* trigonal K<sub>2</sub>TeO<sub>3</sub> in P-3, trigonal: G₀W₀@r2SCAN, before the exciton theoretical G0W0 band gap without excitonic effects 6.21 eV
* rhombohedral Lu<sub>2</sub>(CN<sub>2</sub>)<sub>3</sub> in R32, rhombohedral: G₀W₀@r2SCAN, before the exciton theoretical G0W0 band gap without excitonic effects 5.87 eV